Calculated properties

According to r2SCAN, Ga4Pd6La (No. 187) has a CIE L* of 78, a redness (a*) of -1, a CIELAB b* (+ yellow, − blue) of 1 and a CIELAB chroma C* of 1. According to r2SCAN+rVV10, Os3H2C8O8S2 (No. 15) has an absolute value of eQV_zz/h at the sulfur nucleus of 9.18 MHz and a S NQR frequency ν_NQR (highest line) of 4.89 MHz. According to r2SCAN, a (10-11) slab of Ga3Pd2Y (No. 191) (terminated by a half layer of Pd, with Ga beneath) has a work function of 4.51 eV. According to r2SCAN, Y3NS2 (No. 71) has a ρ × λ (worst axis) of 21.0 ×10⁻¹⁶ Ω m².